First-principles data

## Ga$_{2}$IrRuLa (space group #119)
PBEsol+DMFT results
Sommerfeld coefficient γ: 5.280 mJ/(mol K²)

## Nb$_{2}$TaTiN$_{4}$ (space group #99)
PBEsol+DMFT results
remark: doubtful: differences from other cells or methods may come from unequal k-meshes, smearings or other settings
Sommerfeld coefficient γ: 9.144 mJ/(mol K²)

## Cr$_{4}$N (space group #65), pressure: 7.5 GPa
PBEsol+DMFT results
Sommerfeld coefficient γ: 19.325 mJ/(mol K²)

## Ti3Pd2PtIn3 (space group P-62m), +3.6% uniaxial strain along [0001]
PBEsol+DMFT results
Sommerfeld coefficient γ: 24.939 mJ/(mol K²)

## PdSrP (space group #109), -1.5% [100] uniaxial strain
PBEsol+DMFT results
Sommerfeld coefficient γ: 2.880 mJ/(mol K²)

## Sr2PtCoSi2 (space group P-4m2)
PBEsol+DMFT results
Sommerfeld coefficient γ: 9.480 mJ/(mol K²)

## In$_{5}$Ru$_{4}$Fe (space group #123), pressure: 7.5 GPa
PBEsol+DMFT results
Sommerfeld coefficient γ: 57.12 mJ/(mol K²)

## AlZnNi$_{3}$Ca (space group #10)
PBEsol+DMFT results
Sommerfeld coefficient γ: 9.234 mJ/(mol K²)

## Ti2Cu3Ni (space group Cmmm)
PBEsol+DMFT results
Sommerfeld coefficient γ: 22.308 mJ/(mol K²)

## Ru$_{2}$BaC$_{2}$ (space group #139), fixed BaFe$_{2}$C$_{2}$ cell
PBEsol+DMFT results
Sommerfeld coefficient γ: 8.635 mJ/(mol K²)

## Nb12MoW3 (space group I4/mmm)
PBEsol+DMFT results
Sommerfeld coefficient γ: 45.18 mJ/(mol K²)

## CuIr$_{2}$Nb (space group #139)
PBEsol+DMFT results
Sommerfeld coefficient γ: 5.444 mJ/(mol K²)

## NiIr$_{2}$Ge$_{4}$ (space group #12), (110) surface plane, 10.1 Å thick film
PBEsol+DMFT results
Sommerfeld coefficient γ: 9.968 mJ/(mol K²)

## TiAs (space group #187), under biaxial strain of -2% in the (0001) plane
PBEsol+DMFT results
Sommerfeld coefficient γ: 10.162 mJ/(mol K²)

## IrRu (space group #129)
PBEsol+DMFT results
Sommerfeld coefficient γ: 4.718 mJ/(mol K²)

## BiVTi$_{2}$ (space group #123)
PBEsol+DMFT results
Sommerfeld coefficient γ: 11.304 mJ/(mol K²)

## PtAuMoTa (space group #47)
PBEsol+DMFT results
Sommerfeld coefficient γ: 9.784 mJ/(mol K²)

## NiCo$_{2}$Ru (space group #8), under biaxial strain of +3% in the (010) plane
PBEsol+DMFT results
Sommerfeld coefficient γ: 42.48 mJ/(mol K²)

## Ir7Co (space group Fm-3m)
PBEsol+DMFT results
Sommerfeld coefficient γ: 35.632 mJ/(mol K²)

## RuTa$_{2}$Ge$_{2}$ (space group #127), fixed Hf$_{2}$RuGe$_{2}$ cell
PBEsol+DMFT results
Sommerfeld coefficient γ: 4.245 mJ/(mol K²)

## In$_{2}$Ni$_{3}$Te$_{2}$ (space group #12), under biaxial strain of +1.5% in the (100) plane
PBEsol+DMFT results
Sommerfeld coefficient γ: 9.030 mJ/(mol K²)

## Nb$_{2}$CaBaB$_{8}$ (space group #71)
PBEsol+DMFT results
Sommerfeld coefficient γ: 10.75 mJ/(mol K²)

## Fe3Al2Si (space group P-3m1)
PBEsol+DMFT results
Sommerfeld coefficient γ: 21.618 mJ/(mol K²)

## Ir$_{3}$Fe (space group #221)
PBEsol+DMFT results
Sommerfeld coefficient γ: 14.656 mJ/(mol K²)